DFT results

1. monoclinic ordered Ta0.25Nb0.75VO5 [Pm]: r2SCAN calculated direct band gap 2.42 eV, calculated Eg (with SOC) 2.37 eV
2. Sr2TmSbO6 [P21/c]: r2SCAN (remark: 4f levels left out) calculated direct band gap 4.76 eV, calculated Eg (with SOC) 4.70 eV, calculated smallest direct gap including spin–orbit coupling (SOC) 4.76 eV
3. monoclinic CsBePuS3 [P2_1/m]: r2SCAN+rVV10 calculated direct band gap 0.74 eV, calculated Eg (with SOC) 0.48 eV
4. MgNiGe2O6 [P21/c]: HSE06 calculated direct band gap 4.20 eV
5. Cs3InSe3 [C2/m]: HSE06 calculated direct band gap 3.00 eV, calculated Eg (with SOC) 2.96 eV
6. rhombohedral CaSn(BO3)2 [R-3]: r2SCANh calculated direct band gap 6.14 eV, ρ_calc 4.20 g/cm^3, energy relative to competing phases -16 meV/atom [expt.: density 4.2 g/cm³ (nordenskioldine, dolomite type, measured specific gravity)]
7. tetragonal K2AgNbO4 [I-4]: HSE06 calculated direct band gap 4.59 eV, calculated Eg (with SOC) 3.51 eV
8. rhombohedral ScInSeS [R3m]: HSE06 calculated direct band gap 2.27 eV, calculated Eg (with SOC) 0.89 eV
9. Ni5(PO4)2(P2O7)2 [P21/c]: HSE06 calculated direct band gap 1.02 eV
10. cubic Cs2NaPmCl6 [Fm-3m]: HSE06 (remark: 4f levels left out) calculated direct band gap 6.35 eV
11. cubic Ba2FeNbO6 [Fm-3m]: GW (G0W0 from r2SCAN) calculated direct band gap 3.24 eV, calculated Eg (with SOC) 3.19 eV, quasi-particle pole strength at the valence band top 0.75, QP renormalization factor Z_CBM 0.67
12. monoclinic In12P10S3 [Cc]: HSE06 calculated direct band gap 1.54 eV
13. KBa3VAs4 [P-43n]: HSE06 calculated direct band gap 1.39 eV
14. triclinic KHfH2Cl8 [P-1]: HSE06 calculated direct band gap 1.99 eV, calculated Eg (with SOC) 1.94 eV
15. trigonal NaCmF4 [P3]: r2SCAN calculated direct band gap 4.93 eV
16. orthorhombic KH3Se2O6 [Pbcn]: HSE06+D3 calculated direct band gap 6.28 eV [expt.: optical gap 4.88 eV (single crystal, 293 K, optical absorption edge)]
17. monoclinic Hg4SiSe6 [Cc]: HSE06 calculated direct band gap 0.73 eV, calculated Eg (with SOC) 0.65 eV, calculated smallest direct gap including spin–orbit coupling (SOC) 0.65 eV
18. triclinic C8H16N2O12Se2V2 [P-1]: HSE06 calculated direct band gap 3.68 eV
19. orthorhombic Cu2ZnSnSe2S2 [Fmm2]: HSE06 calculated direct band gap 0.83 eV, calculated Eg (with SOC) 0.81 eV, calculated smallest direct gap including spin–orbit coupling (SOC) 0.81 eV
20. Ca2InPN4 [Pmn21]: HSE06 calculated direct band gap 2.12 eV
21. triclinic C18H20N2Se2 [P-1]: HSE06 calculated direct band gap 3.08 eV, calculated Eg (with SOC) 3.06 eV
22. orthorhombic Ba2OI2 [Ibam]: HSE06 calculated direct band gap 4.37 eV, calculated Eg (with SOC) 3.91 eV
23. monoclinic Pd2PtI6 [C2/m]: r2SCAN+rVV10 calculated direct band gap 0.86 eV, calculated Eg (with SOC) 0.54 eV
24. triclinic C15H7FO2 [P-1]: HSE06 calculated direct band gap 2.82 eV, calculated Eg (with SOC) 2.77 eV